First-principles data

Compound	Space group	Method	Result
TaNbTe4	R3m	SCAN+rVV10	unit cell volume (hexagonal axes, 18 atoms) 475.5 Å³
Ti4Ir2Ru	P-1, triclinic	PET-OMat-S (machine-learned potential)	volume of the unit cell 210.2 Å³; number of formula units Z 2
Sc2Ge	P4/nmm, tetragonal	r2SCAN	cell volume V (6 atoms) 123.7 Å³; volume per atom 20.62 Å³
La2Cu3Zn	Fmmm, orthorhombic	r2SCAN	volume of the unit cell 1018 Å³; number of formula units Z 8; volume per atom 21.20 Å³
MgNi3S4	P-43m	HSE06	unit-cell volume (8 atoms) 134.8 Å³; volume per atom 16.85 Å³
Y3O4Br	P4/mmm, tetragonal	rMS-RPBEl	unit cell volume (Z = 1) 143.4 Å³
CuMnV2Te7	C2, monoclinic	PBEsol	cell volume (22 atoms) 596.5 Å³
In4BNP4	Cm, monoclinic	PET-MAD-S 1.6 (machine-learned potential)	volume of the conventional unit cell 404.9 Å³; number of formula units Z 2
MgHg2STe2	P3m1, trigonal	PBEsol	cell volume V 184.7 Å³; number of formula units Z 1
Y6PtCu5	Cmmm, orthorhombic	r2SCAN	conventional cell volume 500.2 Å³; number of atoms in the cell 24
Mo3N2	C2/m, monoclinic	r2SCAN	cell volume (20 atoms) 223.6 Å³
BaAg4Sb2	R-3m, rhombohedral	r2SCAN	cell volume V (hexagonal axes, Z = 3) 521.9 Å³
TiMnIrSn	F-43m, cubic	MACE-MPA-0 (machine-learned potential)	unit cell volume (Z = 4) 249.7 Å³
Cd2LaPt	Cmcm	PET-OMat-S (machine-learned potential)	cell volume V (16 atoms) 382.8 Å³; volume per atom 23.93 Å³
Ti2Ga	P63/mmc, hexagonal	PET-OMAD-S (machine-learned potential)	unit cell volume (6 atoms) 93.28 Å³; volume per atom 15.55 Å³
MgZn2C3N6	C2/m, monoclinic	PET-MAD-S 1.6 (machine-learned potential)	cell volume V (24 atoms) 255.8 Å³; volume per atom 10.66 Å³
Mn2Te3O8	C2/c	PBE+U	cell volume 861.1 Å³; number of formula units Z 4
LuCoC	P42/mmc, tetragonal	PBEsol	unit cell volume 82.26 Å³; number of atoms in the cell 6; volume per atom 13.71 Å³
HgCd2	P63/mmc	r2SCAN+rVV10	unit cell volume 133.3 Å³; number of atoms in the cell 6
Zn16S17	C2, monoclinic	HSE06	cell volume V (66 atoms) 1327 Å³
scandium aluminate (ScAlO3)	R3c, rhombohedral	PBEsol	unit cell volume (hexagonal axes) 292.5 Å³; number of atoms in the cell 30; volume per atom 9.752 Å³
LaNi3Ga	Imma, orthorhombic	r2SCAN	unit cell volume (Z = 4) 336.2 Å³
CsCl-type iron monoaluminide	-	PBE0	cell volume 26.90 Å³; number of atoms in the cell 2
titanium monohydride (TiH)	Ibam, orthorhombic	PBEsol	unit cell volume 303.7 Å³; number of atoms in the cell 32; volume per atom 9.490 Å³